Computed values

According to DFT-r2SCAN, CaCuIn₄ (Cmcm) has a spectral width of the hyperbolic regime of 0.00 eV and an average interband contribution to Im(ε) in the 800–2500 nm range of 61.

According to DFT-r2SCAN, Ca2PdP (P21/m) has a spectral width of the hyperbolic regime of 0.11 eV and an average interband contribution to Im(ε) in the 800–2500 nm range of 6.6.

According to DFT-r2SCAN, Pt5PbSi (P4/mmm) has a spectral width of the hyperbolic regime of 0.00 eV and an average interband contribution to Im(ε) in the 800–2500 nm range of 33.

According to r²SCAN+rVV10, AuInTe (P3m1) has a spectral width of the hyperbolic regime of 0.00 eV and an average interband contribution to Im(ε) in the 800–2500 nm range of 28.

At the DFT-r2SCAN level, Sc₃Nb (I4/mmm) shows a spectral width of the hyperbolic regime of 0.00 eV and an average interband contribution to Im(ε) in the 800–2500 nm range of 51.

According to DFT-r2SCAN, Y₂MgZn₂ (Cmmm) has a spectral width of the hyperbolic regime of 0.00 eV and an average interband contribution to Im(ε) in the 800–2500 nm range of 27.

According to DFT-r2SCAN, Rh2AuGe4 (R-3m) has a spectral width of the hyperbolic regime of 0.00 eV and an average interband contribution to Im(ε) in the 800–2500 nm range of 35.

At the DFT-r2SCAN level, La₅Au₄Zn (P4/mmm) shows a spectral width of the hyperbolic regime of 0.00 eV and an average interband contribution to Im(ε) in the 800–2500 nm range of 29.

According to DFT-r2SCAN, Sr2CaPt4Ga3 (P-4m2) has a spectral width of the hyperbolic regime of 0.00 eV and an average interband contribution to Im(ε) in the 800–2500 nm range of 35.

According to r²SCAN+rVV10, La₃SbN (P4/mbm) has a spectral width of the hyperbolic regime of 0.00 eV and an average interband contribution to Im(ε) in the 800–2500 nm range of 27.

At the DFT-r2SCAN level, Zr₆Sn₂Si (P-62m) shows a spectral width of the hyperbolic regime of 0.00 eV and an average interband contribution to Im(ε) in the 800–2500 nm range of 32.

At the DFT-r2SCAN level, SrIrSi2 (Cmcm) shows a spectral width of the hyperbolic regime of 0.00 eV and an average interband contribution to Im(ε) in the 800–2500 nm range of 24.